formula & symmetry & method & remark & calculated minimum direct band gap [eV] \\
\hline
Dy$_5$C$_2$Br$_9$ & P2$_1$/c & r2SCAN+rVV10 & 4f levels left out & 0.89 \\